Simulation summary

Task: estimate the DFT-HSE06 result for tetragonal ordered Hf0.5Zr0.5TaGe (space group I4mm, No. 107).
Answer: lowest zone-centre optic mode frequency (negative when imaginary) 103.3 cm-1

Q: What does r2SCAN+rVV10 shifted to the HSE06 gap give for rhombohedral Ag2CdSnBr6 (space group R3, No. 146)?
A: The RI at 589 nm (polarization ⊥ c) is 2.34 and the refractive index along the c axis at 589 nm is 2.33.

Q: What does DFT-r2SCAN give for tetragonal Y4RhIr3 (space group P4/mmm, No. 123)?
A: The position of the reflectivity dip is 480 nm and the reflectivity at the dip is 30 %.

Task: estimate the DFT-r2SCAN result for monoclinic Ni3Sb2Te2 (space group C2/m, No. 12).
Answer: EFG Vzz (Sb) 12.8 ×10²¹ V/m², electric field gradient asymmetry η at the antimony nucleus 0.15, magnitude of CQ(Sb) 169 MHz, highest nuclear quadrupole resonance frequency of antimony 50.3 MHz, EFG Vzz (Te) -19.5 ×10²¹ V/m² and electric field gradient asymmetry η at the tellurium nucleus 0.38

Q: What does DFT-r2SCAN give for tetragonal LaZn6Ga2 (space group P4/mmm, No. 123)?
A: The position of the reflectivity dip is 520 nm and the reflectivity at the dip is 63 %.

Task: estimate the DFT-r2SCAN result for orthorhombic NiCu6Sn (space group Pmma, No. 51).
Answer: density 8.87 g/cm^3, energy above the lowest-energy combination of other phases 61 meV/atom, E_coh 3.90 eV/atom and DOS(EF) 0.34 per eV per atom

Q: What does DFT-r2SCAN give for La2Zr2O7 (space group Cmc21) (remark: without LO-TO splitting)?
A: The highest-frequency Γ mode without LO–TO splitting is 763 cm-1.

Task: estimate the DFT-r2SCAN result for hexagonal Zr2As (space group P-62m, No. 189).
Answer: atomic volume 19.9 Å3/atom